Computed values

According to GGA-PBEsol, monoclinic Fe2Pt3Pd2 in C2/m, #12 has an enthalpy of formation of -0.09 eV atom⁻¹.

At the r2SCAN with HSE06 band edges level, crystalline W3HfN4 on an a-HfO2 substrate, with 2 O/nm² at the interface (remark: a learned potential made the glass; doubtful) shows a ΦBp of 3.875 eV.

At the r2SCAN+U+rVV10 level, NH4FeCl3 in P1 shows a magnetic moment per atom of 0.00 μ_B/atom.

According to r2SCAN+rVV10 with HSE06 band edges, Sn on Bi's site in bismuthinite (Bi2S3) in Pnma (site 4c at 0.01 0.25 0.17, in the growth that favours it most) (remark: further charges may be stable) has a defect formation energy of the +1 charge state for EF at the valence band edge of -0.30 eV, a defect formation energy of the 0 charge state for EF at the valence band edge of 0.72 eV and a defect formation energy of the -1 charge state for EF at the valence band edge of 1.68 eV.